Simulation summary

[r2SCAN+rVV10] triclinic C22H14N2 (P-1): energy above hull (E_hull) = 356 meV per atom, E_coh per atom = 5.36 eV per atom, density = 1.28 g/cm3
[r2SCAN+rVV10] rhombohedral RbBe2NpCl8 (R-3): energy above hull (E_hull) = 57 meV per atom, E_coh per atom = 4.06 eV per atom, density = 3.47 g/cm3, SOC-corrected formation energy = -2.034 eV per atom
[r2SCAN+rVV10] orthorhombic neptunium tribromide (Cmcm): energy above hull (E_hull) = 8 meV per atom, E_coh per atom = 4.28 eV per atom, density = 6.64 g/cm3, SOC-corrected formation energy = -1.881 eV per atom [experiment: density = 6.62 g/cm³ (β, PuBr3 type); NpBr3 (phase not stated): formation enthalpy = -730.2 kJ/mol (single crystal, 298 K)]
[r2SCAN+rVV10] orthorhombic CsLiLa2Te4 (Cmcm): energy above hull (E_hull) = 1 meV per atom, E_coh per atom = 4.30 eV per atom, density = 5.15 g/cm3, SOC-corrected formation energy = -1.683 eV per atom
[r2SCAN+U] orthorhombic MgCdCo2F8 (Cmmm): energy above hull (E_hull) = 26 meV per atom, density = 4.57 g/cm3
[r2SCAN+U] cubic Ba2CrPuO6 (Fm-3m): energy above hull (E_hull) = 0.0 meV per atom, density = 7.78 g/cm3
[r2SCAN meta-GGA] trigonal Ra6Ru3O12Cl2 (P-3m1): energy above hull (E_hull) = 7 meV per atom, E_coh per atom = 5.04 eV per atom, density = 6.76 g/cm3, SOC-corrected formation energy = -2.244 eV per atom
[r2SCAN+U] orthorhombic iron(II,III) oxide (Imma): energy above hull (E_hull) = 0.0 meV per atom, density = 5.11 g/cm3 [experiment: Fe3O4 (Fd-3m): density = 5.18 g/cm³ (298 K)]
[r2SCAN+rVV10] tetragonal Rb3Cd2Br7 (I4/mmm): energy above hull (E_hull) = 33 meV per atom, E_coh per atom = 2.81 eV per atom, density = 4.21 g/cm3
[r2SCAN+rVV10] Tl3US4 (Cmmm): energy above hull (E_hull) = 32 meV per atom, E_coh per atom = 4.11 eV per atom, density = 7.31 g/cm3, SOC-corrected formation energy = -0.888 eV per atom
[r2SCAN meta-GGA] orthorhombic BaCe2CoN4 (Cmcm): energy above hull (E_hull) = 0.0 meV per atom, E_coh per atom = 5.41 eV per atom, density = 6.89 g/cm3
[r2SCAN meta-GGA] monoclinic Cs2KCo(CN)6 (P2_1/c): energy above hull (E_hull) = 25 meV per atom, E_coh per atom = 5.34 eV per atom, density = 2.52 g/cm3
[r2SCAN+rVV10] hexagonal K6Na3GaSb4 (P6_3/mmc): energy above hull (E_hull) = 0.0 meV per atom, E_coh per atom = 2.25 eV per atom, density = 3.10 g/cm3, SOC-corrected formation energy = -0.597 eV per atom
[r2SCAN+rVV10] SrSnSe2 (R-3m): energy above hull (E_hull) = 75 meV per atom, E_coh per atom = 4.06 eV per atom, density = 5.20 g/cm3, SOC-corrected formation energy = -1.351 eV per atom
[r2SCAN+rVV10] monoclinic K3GdI6 (C2): energy above hull (E_hull) = 40 meV per atom, E_coh per atom = 3.21 eV per atom, density = 3.71 g/cm3, SOC-corrected formation energy = -1.617 eV per atom
[r2SCAN+rVV10] monoclinic LaBi3Te6 (P2_1/m): energy above hull (E_hull) = 27 meV per atom, E_coh per atom = 3.34 eV per atom, density = 7.14 g/cm3, SOC-corrected formation energy = -0.586 eV per atom
[r2SCAN meta-GGA] KZnInF6 (P-31c): energy above hull (E_hull) = 24 meV per atom, E_coh per atom = 3.92 eV per atom, density = 3.75 g/cm3
[r2SCAN+U] hexagonal Ca2V3O8 (P6_3): energy above hull (E_hull) = 129 meV per atom, density = 3.71 g/cm3
[r2SCAN meta-GGA] orthorhombic Y3Si2O8Cl (Pnma): energy above hull (E_hull) = 0.0 meV per atom, E_coh per atom = 6.77 eV per atom, density = 4.29 g/cm3
[r2SCAN meta-GGA] triclinic PuRuF6 (P-1): energy above hull (E_hull) = 103 meV per atom, E_coh per atom = 4.80 eV per atom, density = 6.88 g/cm3, SOC-corrected formation energy = -2.935 eV per atom
[r2SCAN+rVV10] tetragonal AgCuIn2Te4 (I-4): energy above hull (E_hull) = 3 meV per atom, E_coh per atom = 3.15 eV per atom, density = 5.99 g/cm3, SOC-corrected formation energy = -0.320 eV per atom
[r2SCAN+U] triclinic Ra3Ti3O8 (P-1): energy above hull (E_hull) = 35 meV per atom, density = 7.58 g/cm3, SOC-corrected formation energy = -3.125 eV per atom
[r2SCAN+rVV10] triclinic C28H28Cl2Sn2 (P-1): energy above hull (E_hull) = 174 meV per atom, E_coh per atom = 4.88 eV per atom, density = 1.75 g/cm3, SOC-corrected formation energy = -0.036 eV per atom
[r2SCAN+rVV10] triclinic C5H5N5O2 (P-1): energy above hull (E_hull) = 483 meV per atom, E_coh per atom = 4.66 eV per atom, density = 1.68 g/cm3
[r2SCAN+rVV10] triclinic C36H26S4 (P-1): energy above hull (E_hull) = 181 meV per atom, E_coh per atom = 5.26 eV per atom, density = 1.49 g/cm3
[r2SCAN meta-GGA] trigonal Pm6NiSi2S14 (P3) (remark: 4f levels left out): energy above hull (E_hull) = 0.0 meV per atom, density = 4.74 g/cm3, total magnetic moment without the 4f contribution = 2 μB per formula unit
[r2SCAN meta-GGA] tetragonal LaCoGe (P4/nmm): energy above hull (E_hull) = 37 meV per atom, E_coh per atom = 4.78 eV per atom, density = 7.08 g/cm3
[r2SCAN+rVV10] monoclinic K2Cu2USe4 (C2/m): energy above hull (E_hull) = 0.0 meV per atom, E_coh per atom = 4.16 eV per atom, density = 5.71 g/cm3, SOC-corrected formation energy = -1.168 eV per atom
[r2SCAN+rVV10] monoclinic CsHgScI6 (C2): energy above hull (E_hull) = 78 meV per atom, E_coh per atom = 2.70 eV per atom, density = 4.57 g/cm3, SOC-corrected formation energy = -1.081 eV per atom
[r2SCAN meta-GGA] Li2CaEuF8 (I-4): energy above hull (E_hull) = 36 meV per atom, E_coh per atom = 4.62 eV per atom, density = 4.10 g/cm3
[r2SCAN+U] LaPrCr2O8 (I-4m2) (remark: 4f levels left out): energy above hull (E_hull) = 2 meV per atom, density = 4.78 g/cm3, total magnetic moment without the 4f contribution = 0.00 μB per formula unit
[r2SCAN+U+rVV10] monoclinic chromium pentafluoride (C2/c): energy above hull (E_hull) = 57 meV per atom, density = 3.37 g/cm3